Calculated properties

According to r2SCAN+rVV10, Pd5Cl14 in C2/m (gap: HSE06, wavelength: 589, thickness: 500) has a calculated Kane energy EP of the lowest direct interband transition of 0.05 eV.

According to r2SCAN+rVV10, Cs2SnI6 in Fm-3m (gap: HSE06, wavelength: 589, thickness: 500) has a calculated Kane energy EP of the lowest direct interband transition of 0.00 eV.

According to r2SCAN meta-GGA, GeAs in P2/m, No. 10 has a calculated Kane energy EP of the lowest direct interband transition of 1.90 eV and a calculated absorption onset relative to the band gap of 0.66 eV.

At the r2SCAN+rVV10 level, Rb2O2 in Immm, No. 71 shows a calculated Kane energy EP of the lowest direct interband transition of 0.07 eV.